DFT results

Pb$_{3}$Po$_{2}$Br$_{2}$ (C2/m, #12) by r²SCAN+rVV10 -> d$_{NN}$(Pb–Br) 3.02 angstrom, d$_{NN}$(Pb–Po) 3.18 angstrom